Computed values

We ran DFT (r2SCAN) on Pt₃MnSc₂Si₄ (P4̄m2) and found that its volume of the unit cell is 160.3 Å³, its number of formula units Z is 1 and its volume per atom is 16.03 Å³. When Ag₃PdZr₄ (P4/mmm) is calculated with DFT (r2SCAN), the volume of the unit cell is 154.3 Å³ and the number of atoms in the cell is 8. We ran DFT (r2SCAN) on SnGe₅Si (Cc) and found that its volume of the unit cell is 668.9 Å³ and its number of atoms in the cell is 28. We ran MACE-MPA-0 (machine-learned potential) on W₃TeO₁₂ (R3̄) and found that its volume of the unit cell (hexagonal axes) is 637.5 Å³ and its number of atoms in the cell is 48.